With r2SCAN, we obtain for PdAg2CaF6 [C2/m, #12] a hole effective mass mh* at 3° from [001] of 2.8 m_e and a valence-band hole effective mass at an angle of 3° to the reciprocal axis a* of 21 m_e. Calculations on Tl2SeS2 [Cmc21] with r²SCAN+rVV10 yield an effective mass of holes in the a direction of 0.81 m_e, a m*h,b of 0.97 m_e and a c-axis hole effective mass of 1.6 m_e. With r²SCAN+U, we obtain for VBaO3 [C222_1, #20] a m*h,b of 2.3 m_e, a c-axis hole effective mass of 3.5 m_e and an effective mass of holes in the a direction of 4.6 m_e. Calculations on ScVO8Se2 [P2_1/c, #14] with r2SCAN yield a c-axis hole effective mass of 2.1 m_e, a m*h,b of 11 m_e and a hole effective mass along a* of 21 m_e.